DFT results

Sc2ZrRh3 (P4/mmm) / DFT (r2SCAN) / minimum scandium–rhodium bond distance d_min 2.79 angstrom / minimum zirconium–rhodium bond distance d_min 2.80 angstrom
Be2 H6 Sr1 (C2/m) / DFT (r2SCAN) / minimum beryllium–hydrogen bond distance d_min 1.39 angstrom / minimum strontium–hydrogen bond distance d_min 2.50 angstrom
NaHgAs (Fddd) / r2SCAN+rVV10 / minimum mercury–arsenic bond distance d_min 2.51 angstrom / minimum sodium–arsenic bond distance d_min 2.92 angstrom
Al1 O8 Si3 Tl1 (P-1) / DFT (r2SCAN) / minimum silicon–oxygen bond distance d_min 1.59 angstrom / minimum aluminum–oxygen bond distance d_min 1.74 angstrom / minimum thallium–oxygen bond distance d_min 2.92 angstrom
O1 S1 Sr1 Zn1 (P6_3mc) / DFT (r2SCAN) / minimum zinc–oxygen bond distance d_min 1.89 angstrom / minimum strontium–oxygen bond distance d_min 2.39 angstrom / minimum zinc–sulfur bond distance d_min 2.41 angstrom
Ge1 Pt1 Yb1 (Pnma) / DFT (r2SCAN) / minimum platinum–germanium bond distance d_min 2.54 angstrom / minimum ytterbium–platinum bond distance d_min 2.98 angstrom
Co2 Cr1 S4 (Imma) / DFT (r2SCAN) / minimum cobalt–sulfur bond distance d_min 2.25 angstrom / minimum chromium–sulfur bond distance d_min 2.37 angstrom
La2Pd2O7 (Fd-3m) / DFT (r2SCAN) / minimum palladium–oxygen bond distance d_min 2.04 angstrom / minimum lanthanum–oxygen bond distance d_min 2.28 angstrom